[r²SCAN+U] monoclinic Ca2Ni3O8 in C2/m, T = 600 K: Λ_median of heat-carrying phonons = 28 nm, median group speed of heat-conducting phonon modes = 3.8 km s⁻¹, median τph (heat carriers) = 6.0 ps
[DFT-r2SCAN] rhombohedral Mg2CoCr3S8 in R-3m, T = 300 K: Λ_median of heat-carrying phonons = 140 nm, median group speed of heat-conducting phonon modes = 3.4 km s⁻¹, median τph (heat carriers) = 33 ps